Simulation summary

| Crystal | Symmetry | Method | Remark | Result |
|---|---|---|---|---|
| LiMnSiO4 | Imma, no. 74 | r2SCAN | - | M_tot per f.u. 0.00 Bohr magnetons |
| Ca7Ag16CuSe16 | Cm, no. 8 | HSEsol | - | total spin moment 0.00 μB per formula unit |
| Cd3S2BrCl | P213, no. 198 | r2SCAN+rVV10 | - | total spin moment 0.00 μB/formula unit |
| Ti5TaCo4 | P4/mmm, no. 123 | r2SCAN | - | magnetic moment per formula unit 3.33 μB |
| Cu2Al3 | P63/mmc, no. 194 | r2SCAN | - | total magnetic moment 0.00 μB per formula unit |
| NiPdF4 | P21/c, no. 14 | r2SCAN | - | total magnetic moment 0.00 μB per formula unit |
| AgBiOSe | P4/nmm, no. 129 | HSE06 | - | net moment 0.00 μB/formula unit |
| 2H-LaBr2 | - | r2SCAN+rVV10 | the magnetic order is undecided | total spin moment 0.00 μB/formula unit |
| FePd4Co2Pt2 | C2/m, no. 12 | PBEsol | another spin order may be lower | magnetic moment 8.84 μB/formula unit |
| Mn3FeSe5 | P1, no. 1 | HSE06 | - | magnetic moment per formula unit 9.0 μB |
| Mn5Si2Al | I4/mmm | v2-sregTM | another spin order may be lower | total spin moment 5.75 μB/formula unit |
| AlCoIrNi | Pmmm, no. 47 | PBEsol | another spin order may be lower | magnetic moment per formula unit 1.47 μB |
| ZrBiSb | Pnma, no. 62 | r2SCAN | - | net moment 0.00 μB/formula unit |
| SrAuGe | Imm2, no. 44 | PBE | - | magnetic moment 0.00 μB per formula unit |
| CsRb3Gd4Te8 | R-3m, no. 166 | HSE06 | another spin order may be lower | magnetic moment 28.0 μB/formula unit |
| Pd9B2 | P-31m, no. 162 | r2SCAN | - | magnetic moment 0.00 μB/formula unit |